Computed values

According to Boltzmann equation in the hybrid HSE06, with Ca's mass set to 127.6, CaY2Te4 [P2/m] (temperature: 300, mass of: Ca, mass: 127.6) has a coherence fraction κ$_C$/κ$_L$ at room temperature (HSE06 phonon BTE, one element's mass changed) of 3.87 %, a HSE06-BTE ratio of four-phonon to total scattering for heat-conducting modes at room temperature, with the mass of one atomic species altered of 7.4 %, a phonon mean free path at 50% cumulative lattice thermal conductivity at room temperature (BTE, HSE06, one element's mass changed) of 18.0 nm, a lattice thermal conductivity along the a axis at room temperature from the Boltzmann transport equation using HSE06, with the mass of one element altered of 2.82 W/(m K), a κ$_L$ along b at room temperature (BTE, HSE06, one element's mass modified) of 3.14 W/(m K) and a HSE06 phonon thermal conductivity in the c direction at room temperature from the Boltzmann transport equation with the mass of one atomic species changed of 2.12 W/(m K).